Computed values

| Compound | Space group | measured | Method | Remark | Result |
|---|---|---|---|---|---|
| dilanthanum tricarbide (La2C3) | I-43d | density 6.08 g/cm³ | DFT (r2SCAN) | - | density 6.05 g/cm³; energy above competing phases 15 meV/atom; cohesive energy 6.44 eV/atom; states at Fermi level 0.46 per eV per atom |
| Ga3Ni4Ge | Im-3m | - | DFT (r2SCAN) | - | volume 12 Å³/atom |
| Zr8RhPd3 | P4/mmm | - | DFT (r2SCAN) | metallic, and in good metals electrons carry most of the heat | electronic thermal conductivity by Wiedemann Franz at 300 K 22 W/(m K); bulk over shear modulus 2.67; longitudinal sound speed 4.97 km/s; transverse sound speed 2.48 km/s; mean sound speed 2.78 km/s; Debye temperature 306 K; minimum lattice thermal conductivity 0.75 W/(m K) |
| Y3CoAl3Ge2 | P-62m | - | DFT (r2SCAN) | metallic, and in good metals electrons carry most of the heat | bulk over shear modulus 1.30; longitudinal sound speed 6.08 km/s; transverse sound speed 3.75 km/s; mean sound speed 4.13 km/s; Debye temperature 460 K; minimum lattice thermal conductivity 1.1 W/(m K) |
| In3ZnSr | Cmcm | - | DFT (r2SCAN) | - | reflectance (450 nm) 67 %; reflectance (550 nm) 57 %; reflectance (633 nm) 60 %; reflectance (650 nm) 61 % |
| I4/mmm La2BiO2 (101) on P-421m AgYTe2 (101) | - | - | r2SCAN+rVV10 with HSE06 band edges | this method failed a lab check: a barrier's change between two metals on one substrate | electron barrier 0.01 eV; hole barrier 1.43 eV |
| Al2SSe2 | Cm | - | DFT-LDA | doubtful | mean electron mass 0.23 m_e |
| HfNb3V8 | P3m1 | - | DFT (r2SCAN) | - | field gradient Vzz (Hf) 6.35 ×10²¹ V/m²; field gradient's asymmetry (Hf) 0.00; quadrupole coupling size (Hf) 517 MHz; highest NQR line (Hf) 111 MHz |
| amorphous Si60B22Al18 oxide | - | - | r2SCAN+rVV10 | a learned potential made the glass; the cells have voids | harmonic heat capacity (500 K) 1.02 J/(g K); harmonic heat capacity (600 K) 1.09 J/(g K) |
| Au5Ag6Cu | Immm | - | DFT (r2SCAN) | - | unscreened plasma energy of free electrons 8.10 eV; least unscreened plasma energy over polarisations 7.96 eV; plasmonic quality −ε1/ε2 at 633 nm 6.3; sunlight absorbed by an opaque piece 17 %; daylight through a 10 nm film 59 %; width of hyperbolic range 0.00 eV |
| Y2ScP | R-3m | - | TPSS | - | density of states within about 0.2 eV of the Fermi level 1.492 states/eV per atom; mean Fermi velocity 1.810 10⁵ m/s |
| MnMg3Tl4F12 | Im-3m | - | r2SCAN+U | - | energy above hull 2 meV/atom; density 6.96 g/cm³; formation energy with spin-orbit coupling -2.918 eV/atom |